DFT (r2SCAN) predicts that B2 YbTl has a plasma frequency of 5.18 eV, a rms Fermi velocity of 6.45 ×10⁵ m/s and a resistivity times mean free path of 12.3 ×10⁻¹⁶ Ω m².

DFT (r2SCAN) predicts that V5Ru6Rh (space group Immm) has a plasma frequency of 3.15 eV, a rms Fermi velocity of 2.57 ×10⁵ m/s, a resistivity times mean free path of 14.7 ×10⁻¹⁶ Ω m², a lowest plasma frequency of 2.75 eV, a highest plasma frequency of 3.74 eV and a resistivity times mean free path along best axis of 11.0 ×10⁻¹⁶ Ω m².

DFT (r2SCAN) predicts that orthorhombic Ta5B6 (space group Cmmm) has a plasma frequency of 5.24 eV, a rms Fermi velocity of 6.99 ×10⁵ m/s, a resistivity times mean free path of 13.1 ×10⁻¹⁶ Ω m², a lowest plasma frequency of 4.98 eV, a highest plasma frequency of 5.51 eV and a resistivity times mean free path along best axis of 11.9 ×10⁻¹⁶ Ω m².

DFT (r2SCAN) gives orthorhombic La2YAu (space group Imm2) a plasma frequency of 2.88 eV, a rms Fermi velocity of 2.96 ×10⁵ m/s, a resistivity times mean free path of 19.1 ×10⁻¹⁶ Ω m², a lowest plasma frequency of 2.63 eV, a highest plasma frequency of 3.07 eV and a resistivity times mean free path along best axis of 16.5 ×10⁻¹⁶ Ω m².

DFT (r2SCAN) predicts that orthorhombic Ba3Ag8Zn3 (space group Immm) has a plasma frequency of 3.53 eV, a rms Fermi velocity of 5.57 ×10⁵ m/s, a resistivity times mean free path of 23.4 ×10⁻¹⁶ Ω m², a lowest plasma frequency of 2.94 eV, a highest plasma frequency of 4.32 eV and a resistivity times mean free path along best axis of 15.8 ×10⁻¹⁶ Ω m².

DFT (r2SCAN) gives orthorhombic Zr2TiIn3 (space group Cmmm) a plasma frequency of 3.39 eV, a rms Fermi velocity of 4.14 ×10⁵ m/s, a resistivity times mean free path of 19.3 ×10⁻¹⁶ Ω m², a lowest plasma frequency of 2.57 eV, a highest plasma frequency of 4.06 eV and a resistivity times mean free path along best axis of 13.4 ×10⁻¹⁶ Ω m².

DFT (r2SCAN) predicts that tetragonal BaAu3Ga (space group P4/nmm) has a plasma frequency of 3.57 eV, a rms Fermi velocity of 7.09 ×10⁵ m/s, a resistivity times mean free path of 31.0 ×10⁻¹⁶ Ω m², a lowest plasma frequency of 2.96 eV, a highest plasma frequency of 4.55 eV and a resistivity times mean free path along best axis of 21.9 ×10⁻¹⁶ Ω m².

DFT (r2SCAN) gives Ag2GeSbS4 (space group Pmn21) a plasma frequency of 2.30 eV, a rms Fermi velocity of 5.71 ×10⁵ m/s, a resistivity times mean free path of 53.8 ×10⁻¹⁶ Ω m², a lowest plasma frequency of 0.24 eV, a highest plasma frequency of 3.85 eV and a resistivity times mean free path along best axis of 19.4 ×10⁻¹⁶ Ω m².

DFT (r2SCAN) predicts that monoclinic Sc6C2O3N (space group C2/m) has a plasma frequency of 3.88 eV, a rms Fermi velocity of 6.83 ×10⁵ m/s, a resistivity times mean free path of 22.6 ×10⁻¹⁶ Ω m², a lowest plasma frequency of 3.68 eV, a highest plasma frequency of 4.07 eV and a resistivity times mean free path along best axis of 20.5 ×10⁻¹⁶ Ω m².

DFT (r2SCAN) predicts that cubic ScHfPd2 (space group Fm-3m) has a plasma frequency of 6.10 eV, a rms Fermi velocity of 5.63 ×10⁵ m/s and a resistivity times mean free path of 7.86 ×10⁻¹⁶ Ω m².

DFT (r2SCAN) gives Hf6NiIr5 (space group Immm) a plasma frequency of 4.37 eV, a rms Fermi velocity of 4.66 ×10⁵ m/s, a resistivity times mean free path of 12.8 ×10⁻¹⁶ Ω m², a lowest plasma frequency of 3.26 eV, a highest plasma frequency of 5.91 eV and a resistivity times mean free path along best axis of 7.12 ×10⁻¹⁶ Ω m².

DFT (r2SCAN) predicts that hexagonal ScNiSb (space group P6_3/mmc) has a plasma frequency of 3.27 eV, a rms Fermi velocity of 3.81 ×10⁵ m/s, a resistivity times mean free path of 18.8 ×10⁻¹⁶ Ω m², a lowest plasma frequency of 3.08 eV, a highest plasma frequency of 3.62 eV and a resistivity times mean free path along best axis of 13.8 ×10⁻¹⁶ Ω m².